## Fe5CoB2 (space group Pmn21)
r²SCAN results
net magnetic moment μ: 1.67 Bohr magnetons per atom

## NiGeWO6 (space group #102)
r²SCAN+U results
net magnetic moment μ: 0.00 Bohr magnetons per atom